{"formula": "monoclinic La₂ScGaO₆", "sg": "P2₁/c, #14", "xc": "r2SCAN", "cell volume (20 atoms) [Å³]": 251.2}
{"formula": "monoclinic FrCuSb₂S₄", "sg": "C2/c, #15", "xc": "r2SCAN+rVV10", "volume of the unit cell (Z = 4) [Å³]": 889.3, "volume per atom [Å³]": 27.79}
{"formula": "monoclinic Mg₂Te₃O", "sg": "P2₁, #4", "xc": "r2SCAN-L", "unit-cell volume [Å³]": 332.7, "number of atoms in the cell": 12}
{"formula": "orthorhombic HfNbSi", "sg": "Ima2, #46", "xc": "r2SCAN", "volume of the unit cell (Z = 4) [Å³]": 207.7, "volume per atom [Å³]": 17.31}